Calculations on TiOsP in Pnma with r²SCAN+rVV10 yield a cell volume (12 atoms) of 165.4 Å³ and a volume per atom of 13.78 Å³.
Calculations on LaGaTe2 in P2_1/m with r²SCAN+rVV10 yield a unit cell volume (Z = 2) of 234.9 Å³ and a volume per atom of 29.36 Å³.
With vdW-DF-cx, we obtain for Ca2PtSe in R-3m a volume of the conventional unit cell (hexagonal axes, Z = 3) of 298.6 Å³.
With MACE-MPA-0 (machine-learned potential), we obtain for CoNi4Cu3 in P1 a unit cell volume (Z = 1) of 90.40 Å³.
With DFT-r2SCAN, we obtain for LaIr5 in P6/mmm a volume of the unit cell of 106.7 Å³ and a number of atoms in the cell of 6.
With rev-vdW-DF2, we obtain for AuS2Br in C2221 a conventional cell volume (16 atoms) of 419.2 Å³.
With PET-OMAD-S (machine-learned potential), we obtain for CaSnSe2 in R-3m a unit cell volume (hexagonal axes) of 315.3 Å³, a number of formula units Z of 3 and a volume per atom of 26.27 Å³.
Calculations on Sc3IrRhGe in I4/mmm with DFT-PBEsol yield a cell volume of 407.6 Å³ and a number of formula units Z of 4.